DFT results

When Li2InIO6 in R3 is calculated with r2SCAN shifted to the HSE06 gap, the ordinary refractive index at 589 nm is 1.95 and the index of refraction along c at a wavelength of 589 nm is 1.96. When an isolated P solute atom in FeB-type HfSi is calculated with DFT (r2SCAN) (remark: it replaces Si), the solution energy referenced to the solute chemical potential at saturation is 0.92 eV and the volume change ΔV is -1.9 Å³ per solute atom. We ran r2SCAN+rVV10 on C6H3N3O9 in P21 and found that its energy separation between the two highest valence bands is 0.08 eV. When YPt4CuGa2 in R-3m is calculated with DFT (r2SCAN), the number of 4s electrons per gallium atom in filled states is 1.2, the barycentre of the filled part of the Ga 4s band referenced to the Fermi energy is -7.39 eV, the number of 4p electrons per gallium atom in filled states is 2.3 and the barycentre of the filled part of the Ga 4p band referenced to the Fermi energy is -4.08 eV. We ran PBEsol+DMFT on CrNb2CN2 in Immm ((010) plane strained biaxially by +1.5%) and found that its long-time d-shell moment in the paramagnet (maximum over sites) is 2.306 μ_B and its largest instantaneous d-shell magnetic moment is 2.761 μ_B. We ran r2SCAN+rVV10 on a film of monoclinic Ba3As14(001) on orthorhombic LiC(011) and found that its separation work is 0.15 J/m^2, its shortest film–substrate distance is 2.77 Å and its interface dipole potential is -0.02 eV. When ScMgAgAu in F-43m is calculated with DFT (r2SCAN), the N(EF) is 0.53 per eV per atom. When Zr3Fe2Co in Cmmm is calculated with DFT (r2SCAN), the ωp is 4.93 eV, the vF,rms is 4.90 ×10⁵ m/s, the ρ0λ product is 10.8 ×10⁻¹⁶ Ω m², the plasma frequency along the direction where it is lowest is 4.59 eV, the largest principal value of ωp is 5.19 eV and the figure of merit ρλ along the optimal transport axis is 9.54 ×10⁻¹⁶ Ω m².